## tetragonal ThPaSi<sub>2</sub>O<sub>8</sub> in I-4m2
r2SCAN meta-GGA results
Pa-site μ<sub>spin</sub> magnitude (incl. SOC): 0.76 Bohr magnetons

## orthorhombic Be<sub>2</sub>AsN<sub>3</sub> in Cmc2<sub>1</sub>
HSE06 hybrid DFT results
calculated direct gap E<sub>g</sub>^dir: 5.57 eV
calculated E<sub>g</sub> (with SOC): 5.16 eV
density ρ: 4.39 g/cm^3
signed distance to the hull of all other phases (positive above): 30 meV per atom

## monoclinic Ag<sub>2</sub>ZnIn<sub>2</sub>S<sub>5</sub> in Cm, S-site Sb
r²SCAN, against HSE06's band edges results
acceptor level above the VBM: 1.10 eV
depth of the deepest CTL from the closest band edge: 0.15 eV

## HgIn2Se4 in I-4
r²SCAN+rVV10 results
density ρ: 6.20 g/cm^3
signed distance to the hull of all other phases (positive above): -22 meV per atom
cohesive energy per atom: 2.98 eV per atom
lab value: density 6.3 g/cm³ (defect chalcopyrite)

## trigonal CsInRuH<sub>6</sub> in P312
mTASK results
effective mass of electrons: 0.87 mₑ

## rhombohedral Sr<sub>2</sub>PdPt<sub>3</sub> in R-3m
r2SCAN meta-GGA results
density of states at the Fermi level with spin-orbit coupling: 0.64 per eV per atom

## trigonal strontium metaniobate in P-31m, biaxially strained by -2.4% in the (0001) plane
HSE06 hybrid DFT results
(0001) out-of-plane strain: 2.477 %

## tetragonal Ti<sub>3</sub>FePt<sub>12</sub> in P4/mmm
r2SCAN meta-GGA results
Fe-site μ<sub>spin</sub> magnitude (incl. SOC): 3.63 Bohr magnetons

## cubic SrSnF<sub>6</sub> in Fm-3m
r2SCAN meta-GGA results
stiffness matrix element C<sub>11</sub>: 138 GPa
stiffness matrix element C<sub>12</sub>: 8.8 GPa
stiffness matrix element C<sub>44</sub>: 5.8 GPa

## Ga4NAs2Sb in I-42m, at 1.5 GPa
DFT-LDA results
volume: 19.7 Å^3/atom

## cubic YbPdAu<sub>4</sub> in F-43m
r2SCAN meta-GGA results
calculated band gap: 0.00 eV

## orthorhombic Ca<sub>7</sub>SnN<sub>6</sub> in Ibam
r2SCAN meta-GGA results
remark: without LO-TO splitting
highest optical phonon frequency at Γ: 693 cm-1

## ZrPN3 in C2/c
r2SCAN meta-GGA results
Fröhlich polaron constant α of conduction electrons: 1.28
electron polaron binding energy E<sub>p</sub>: 104 meV
m*<sub>pol</sub> (electron): 1.0 mₑ
Fröhlich polaron coupling constant for holes: 1.66
polaronic binding energy of a hole: 138 meV
polaron mass for holes: 1.9 mₑ

## orthorhombic Ca<sub>3</sub>B<sub>2</sub>N<sub>4</sub> in Pnnm, N-site C, 4g site at (0.08, 0.75, 0)
r²SCAN with HSE06 band edges results
ZPL of the conduction-band-to-defect transition (initial charge state 0): 2.17 eV
Franck–Condon shift for electron capture at charge 0: 0.72 eV
mean phonon energy of the q → q − 1 electron-capture transition with q = 0: 79 meV
lower bound on the Huang–Rhys factor S for electron capture in charge state 0: 9.1
classical CC-diagram barrier to nonradiative electron trapping by a defect of charge 0: 0.73 eV
emission peak energy for radiative electron capture in charge state 0: 1.45 eV

## orthorhombic Al<sub>2</sub>O(P<sub>2</sub>O<sub>7</sub>) in Imm2
a fit to the RPA's screening (on r²SCAN's bands) results
reciprocal screening length: 1.25 Å⁻¹

## tetragonal Ba<sub>4</sub>SbP in P4/mmm
r²SCAN+rVV10 results
CIE 1976 lightness: 58
CIELAB red-green coordinate a*: 2
color parameter b*: -9
CIELAB chroma: 9

## cubic Pd<sub>2</sub>ZrGa in Fm-3m
r2SCAN meta-GGA results
formation energy: -0.75 eV per atom

## trigonal CsPbYBr<sub>6</sub> in P312
r²SCAN+rVV10 results
per-atom electron population of the occupied Cs(5p) states: 6.0
occupied Cs 5p band center relative to the valence band maximum: -6.69 eV
per-atom electron population of the occupied Pb(6s) states: 2.0
occupied Pb 6s band center relative to the valence band maximum: -6.09 eV
per-atom electron population of the occupied Pb(6p) states: 1.3
per-atom electron population of the occupied Y(4d) states: 1.6

## A15 V<sub>3</sub>Pt in Pm-3n
MACE-MPA-0 (machine-learned potential) results
lowest optical phonon frequency at Γ (imaginary shown as negative): 75.80 cm-1

## Ca2BiNbO6 in Cmc21
r2SCAN meta-GGA results
remark: signs depend on the cell's orientation
piezoelectric constant e<sub>15</sub>: -0.10 C/m²
piezoelectric constant e<sub>24</sub>: -0.31 C/m²
piezoelectric constant e<sub>31</sub>: 0.01 C/m²
piezoelectric constant e<sub>32</sub>: 0.47 C/m²
piezoelectric constant e<sub>33</sub>: -0.04 C/m²

## FeIr7 in Fm-3m
r2SCAN meta-GGA results
net spin moment: 0.00 μB per atom

## monoclinic Ag<sub>2</sub>HgGeSTe<sub>3</sub> in Cm, S-site Cl, 1/4 substitution
HSE06 hybrid DFT results
calculated largest energy gap near the Fermi level: 0.583 eV
calculated occupied-unoccupied gap: 0.000 eV

## monoclinic Ca<sub>4</sub>SiN<sub>4</sub> in P2<sub>1</sub>/c, Si-on-N antisite defect, lattice site 4e (0.4, 0.53, 0.6), growth environment where the defect forms most readily
r²SCAN with HSE06 band edges results
remark: further charges may be stable
ΔE<sub>f</sub>(q = +3) with the Fermi energy at the VBM: 1.12 eV
ΔE<sub>f</sub>(q = +2) with the Fermi energy at the VBM: 1.16 eV
ΔE<sub>f</sub>(q = +1) with the Fermi energy at the VBM: 1.86 eV
ΔE<sub>f</sub>(q = 0) with the Fermi energy at the VBM: 3.25 eV
ΔE<sub>f</sub>(q = -1) with the Fermi energy at the VBM: 5.08 eV

## orthorhombic AgAlTeSe in I2<sub>1</sub>2<sub>1</sub>2<sub>1</sub>
HSE06 hybrid DFT results
remark: doubtful: it includes the strain energy of another functional's geometry
ΔE<sub>mix</sub> vs. I-42d AgAlTe<sub>2</sub> and I-42d AgAlSe<sub>2</sub>: 14.47 meV per atom